| crystal | symmetry | case | functional | remark | result |
|---|---|---|---|---|---|
| AlGaN2(000-1)–CaMg2 interface | - | - | r2SCAN with HSE06 band edges | this method failed its lab check | Schottky barrier Φn 1.77 eV; Schottky barrier Φp 2.41 eV |
| Li2AgCuBr4 | #31 | - | r2SCAN + SOC | - | spin-splitting energy ΔE (VB) 0.00 meV; valence-band spin-splitting strength αv 0.08 eV Å; conduction-band spin splitting 0.00 meV |
| BaPt5Si2 | Immm | - | r2SCAN meta-GGA | - | shear modulus of elasticity 59 GPa; elastic modulus (E) 155 GPa |
| D019 MoRh3 | - | - | r2SCAN meta-GGA | - | electron–phonon mass-enhancement parameter λ 0.46; proportion of the total e-ph coupling strength λ carried by the three lowest-lying branches 14 %; SC transition temperature (Tc) 1.1 K; anisotropic superconducting transition temperature 1.2 K; Tc (McMillan) 1.2 K; Allen-Dynes superconducting critical temperature 1.2 K |
| Y2TeSe2 | #71 | vacancy on the Y sublattice (V_Y), in the growth that favours it most | r2SCAN+rVV10 with HSE06 band edges | - | energy of formation for net charge -3 with the electron chemical potential at the VBM 6.01 eV |
| largely disordered CdHf gate on HfSiO4, with 7 O/nm² at the interface | - | - | r2SCAN with HSE06 band edges | a learned potential made the glass; doubtful | Schottky barrier Φp 4.695 eV |
| BaSrSeS | R3m | - | r2SCAN+rVV10 | - | Vzz at the Ba nucleus -2.20 ×10²¹ V/m²; EFG asymmetry parameter η at the Ba site 0.00; Ba NQCC (absolute value) 12.5 MHz; maximum barium nuclear quadrupole resonance (NQR) frequency 6.27 MHz; Vzz at the Sr nucleus 0.99 ×10²¹ V/m²; EFG asymmetry parameter η at the Sr site 0.00 |
| V13Fe3 | #38 | - | r2SCAN meta-GGA | - | magnetic polarization J 0.057 T; Fermi-level spin polarization -29 % |
| La2CoPt3Ge4 | #115 | - | r2SCAN meta-GGA | - | shear modulus of elasticity 50.7 GPa; elastic modulus (E) 134 GPa; Poisson ratio (ν) 0.33; density ρ 10.6 g/cm³; bulk modulus of elasticity 128 GPa; universal anisotropy factor AU 0.43 |
| SrPtGe | #198 | - | r2SCAN meta-GGA | - | bulk modulus B0 78 GPa |
| kyawthuite (BiSbO4) | C2/c | - | r2SCAN meta-GGA | - | VB1–VB2 splitting 0.10 eV |
| Ba3SrMg2Te2O12 | #160 | - | HSE06 hybrid DFT | - | calculated energy band gap 4.05 eV |
| CaGeIrO5 | #15 | - | r2SCAN meta-GGA | elastically unstable | 11 component of the elastic stiffness tensor in Voigt notation 188 GPa; 12 component of the elastic stiffness tensor in Voigt notation 85.0 GPa; 13 component of the elastic stiffness tensor in Voigt notation 49.2 GPa; 22 component of the elastic stiffness tensor in Voigt notation 283 GPa; 23 component of the elastic stiffness tensor in Voigt notation 88.0 GPa; 33 component of the elastic stiffness tensor in Voigt notation 202 GPa |
| La3PdPt2Pb3 | #189 | - | r2SCAN meta-GGA | - | Pd–Pb nearest-neighbor distance 2.88 Å; Pt–Pb nearest-neighbor distance 3.00 Å; La–Pt nearest-neighbor distance 3.17 Å |
| Ba4AsBr5 | #71 | (100)-oriented surface, 4.9 Å film | r2SCAN meta-GGA | - | ⟨dNN⟩ 3.120 Å; film thickness t from the outermost nuclear positions 2.928 Å; smallest interatomic separation 2.956 Å |
| AgScP2Se6 | P-31c | Cl on Se's site | HSE06 hybrid DFT | - | E(0/+) - E_VBM 0.97 eV; E_CBM - E(0/+) 1.42 eV; E(-/0) - E_VBM 0.97 eV; E_CBM - E(-/0) 1.41 eV |
| RuIrCu | P4/nmm | - | DFT (PBEsol) | - | bulk resistivity at room temperature 14.3 μΩ cm |
| Ca4Mg3H14 | #189 | - | r2SCAN meta-GGA | - | bulk modulus B0 50 GPa |
| Mo2Ir5Pd | Amm2 | - | r2SCAN meta-GGA | - | ⟨q_Bader⟩(Mo) 1.18 e; ⟨q_Bader⟩(Ir) -0.43 e; ⟨q_Bader⟩(Pd) -0.21 e |
| amorphous zinc gallium indium oxide (Ga/(Zn+Ga+In) = 0.33, In/(Zn+Ga+In) = 0.17) | - | - | r2SCAN+rVV10 | a learned potential made the glass | density ρ 5.658 g/cm³; elastic modulus (E) 98.850 GPa; mean cationic coordination number ⟨CN⟩ 4.564; mean bond length 1.992 Å; energy of formation ΔEf -1.752 eV per atom |
| CoZn3 | #194 | - | r2SCAN meta-GGA | - | calculated energy band gap 0.00 eV |
| SrFe2Cl8 | #15 | - | r2SCAN+U+rVV10 shifted to the HSE06 gap | - | long-wavelength index of refraction 1.80; electronic part of the relative permittivity (εel) 3.23; n(589 nm) 1.86; optical anisotropy Δn in the long-wavelength limit 0.104; optical anisotropy Δn (589 nm) 0.136; reciprocal dispersive power 15 |
| TiCu2Al2 | #139 | - | MACE-MPA-0 (machine-learned potential) | - | min. optical phonon freq. at Γ (imag. as negative) 111.1 cm⁻¹ |
| Sc3Ru3SiSb2 | #189 | - | r2SCAN meta-GGA | - | position of the reflectivity dip 470 nm; dip reflectance 46 % |